According to DFT (PBEsol), NaCl-type KH has a cell volume of 173.3 Å³ and a number of atoms in the cell of 8.

At the SevenNet-0 (machine-learned potential) level, ZrTi2NbN4 (space group R3m) shows a cell volume (hexagonal axes) of 255.6 Å³ and a number of atoms in the cell of 24.

According to r2SCAN meta-GGA, AuAgCs2 (space group #63) has a cell volume of 594.4 Å³ and a number of formula units Z of 4.

At the DFT (PBE) level, LaYTaNbO8 (space group C2) shows a cell volume (Z = 2) of 320.1 Å³.

At the r2SCAN meta-GGA level, Pd5Ca (space group #191) shows a cell volume (6 atoms) of 107.3 Å³ and a volume per atom of 17.89 Å³.

According to r²SCAN+rVV10, Ga2BeTe2 (space group #72) has a cell volume of 519.8 Å³ and a number of atoms in the cell of 20.

According to PET-MAD-S 1.6 (machine-learned potential), In6NSbP2As2 (space group #8) has a cell volume (Z = 2) of 623.0 Å³.

At the DFT (PBE) level, Ti2SrBaTe6 (space group #187) shows a cell volume of 317.0 Å³ and a number of formula units Z of 1.

According to DFT-LDA, akermanite MgCa2Si2O7 has a cell volume of 292.1 Å³ and a number of atoms in the cell of 24.

At the DFT (PBEsol) level, Cd3HgZn6S10 (space group Pm) shows a cell volume (20 atoms) of 428.5 Å³ and a volume per atom of 21.43 Å³.

At the RPBE level, CdK3B5O10 (space group #14) (remark: it relaxed far from the starting structure) shows a cell volume (Z = 4) of 1209 Å³.

According to r2SCAN meta-GGA, InPt4Ca2Ge3 (space group #115) has a cell volume (10 atoms) of 194.7 Å³ and a volume per atom of 19.47 Å³.